First-principles data

Sc₂HfCu₄Ge₄ (Immm) / DFT-r2SCAN / field gradient Vzz (Sc) 1.23 ×10²¹ V/m² / field gradient's asymmetry (Sc) 0.10 / quadrupole coupling size (Sc) 6.56 MHz / highest NQR line (Sc) 1.41 MHz / field gradient Vzz (Hf) 6.53 ×10²¹ V/m² / field gradient's asymmetry (Hf) 0.39